Computed values

half-Heusler ScPtSb in F-43m | r²SCAN (remark: signs depend on the cell's orientation) | second-harmonic generation coefficient d14: -438 pm/V
AuAg4Mg5 in P4/mmm, no. 123 | r²SCAN | Ag 4d electron count per atom (filled states): 9.9 | barycentre of the filled part of the Ag 4d band referenced to the Fermi energy: -5.38 eV | Au 5d electron count per atom (filled states): 9.8 | barycentre of the filled part of the Au 5d band referenced to the Fermi energy: -5.10 eV
Fe2LaSiP in I4mm, no. 107 | r²SCAN | nearest-neighbour bond length d(Fe–P): 2.31 Å | nearest-neighbour bond length d(Fe–Si): 2.34 Å | nearest-neighbour bond length d(La–P): 3.15 Å
Hg3Cu2S4 in P21/c, no. 14 | r²SCAN | net magnetic moment μ: 0.00 μB per atom
InSb in Pmna, no. 53, +3% uniaxial strain parallel to [001] | PBEsol (remark: doubtful) | energy relative to the unstrained structure: 6.675 meV/atom
Ga4BaO7 in Pmn21, no. 31, H_i, growth conditions giving the lowest defect formation energy | r2SCAN with HSE06 band edges | formation energy at the VBM for charge state +1: -2.46 eV | formation energy at the VBM for charge state -1: 5.77 eV
Al9Mn3Si in P63/mmc, no. 194 | r²SCAN | shear modulus: 80.7 GPa | Young's modulus of elasticity: 197 GPa | transverse contraction ratio: 0.22 | ρ: 3.90 g/cm³ | bulk modulus (K): 116 GPa | universal anisotropy factor A_U: 0.03
Zn2MgTe3O12 in P4/m, no. 83 | PBEsol | ρ: 4.81 g/cm³ | energy above the lowest-energy combination of other phases: 65 meV/atom
Bi3Se4Br in C2/m, no. 12 | r2SCAN+rVV10 | calculated direct-gap volume deformation potential a_V: 0.56 eV | bulk modulus (K): 33.5 GPa
Y13Gd3O24 in P1, no. 1 | r²SCAN | hole effective mass m_h* at 13° from the b* axis: 5.9 m0 | hole mass 5° off [10−1]: 6.0 m0 | hole mass 13° off [101]: 10 m0
TlPt2Se3 in P-3m1 | r2SCAN + spin-orbit coupling (remark: The undoped crystal's own electrons and holes change the coefficient by 10 μV/K or more up to 10¹⁸ per cm³ at 600 K and up to 10¹⁹ at 900 K, and the second set's often at heavier doping and lower temperature too. Those values hang on the gap, and on giving electrons and holes the same relaxation time. r2SCAN usually makes a gap too narrow. HSE06 gives these bands a gap of 0.92 eV) | Seebeck coefficient along a at zero doping and T = 600 K: -62 μV/K | Seebeck coefficient along a at zero doping and T = 900 K: -55 μV/K | Seebeck coefficient along c at zero doping and T = 600 K: 194 μV/K | Seebeck coefficient along c at zero doping and T = 900 K: 117 μV/K
Ca2Al2Hf2O9 in Pbcn | r²SCAN | hull distance: 0.0 meV/atom | E_coh: 6.86 eV/atom | ρ: 5.64 g/cm³ | formation enthalpy with spin-orbit coupling: -3.549 eV/atom